Computed values

When a self-trapped hole in HfS2 (space group Fd-3m) is calculated with r2SCAN (remark: no self-trapped carrier was found), the trapping energy is 0.00 eV.